[PBEsol] MnCoNi2 (Pmmm): unit cell volume = 42.71 Å³, number of atoms in the cell = 4
[r2SCAN] Cd2STe (P3m1): unit cell volume = 120.8 Å³, number of atoms in the cell = 4
[PET-OMat-S (machine-learned potential)] CeFeSi (P4/nmm): cell volume V = 108.5 Å³, number of atoms in the cell = 6, volume per atom = 18.08 Å³
[r2SCAN] Sr2SnTiO6 (I4/m): unit cell volume = 251.5 Å³, number of formula units Z = 2, volume per atom = 12.58 Å³
[r2SCAN] Cs4Na4Tl4BiSb3 (R3m): cell volume V (hexagonal axes) = 1932 Å³, number of atoms in the cell = 48
[PBE] VTaC2 (R-3m): volume of the unit cell (hexagonal axes, 12 atoms) = 121.9 Å³, volume per atom = 10.16 Å³
[PET-OMat-S (machine-learned potential)] Ti5Rh4Pt (P4/mmm): conventional cell volume = 151.2 Å³, number of formula units Z = 1
[r2SCAN+rVV10] KSbSeS (Cc): volume of the unit cell (16 atoms) = 499.0 Å³
[r2SCAN+U] LaAc3Fe4O12 (R-3c): unit cell volume (hexagonal axes) = 1508 Å³, number of atoms in the cell = 120
[PBE] CuCdC2O6 (R-3): unit cell volume (hexagonal axes, Z = 3) = 324.7 Å³, volume per atom = 10.82 Å³
[PBE] CdZnTe2 (P3m1): volume of the conventional unit cell = 130.2 Å³, number of formula units Z = 1
[PBE+D3(BJ)] ZrCl4 (P2/c) (remark: doubtful): cell volume (10 atoms) = 272.4 Å³, volume per atom = 27.24 Å³
[r2SCAN] InGa4N5 (I-4): unit cell volume = 242.4 Å³, number of formula units Z = 2, volume per atom = 12.12 Å³
[AM05] WAs (P63/mmc): unit-cell volume (Z = 4) = 125.2 Å³
[PBEsol] VW2CN2 (Amm2): unit-cell volume (Z = 2) = 115.4 Å³, volume per atom = 9.619 Å³
[SevenNet-0 (machine-learned potential)] CaGeSeO6 (P312): unit cell volume (9 atoms) = 108.5 Å³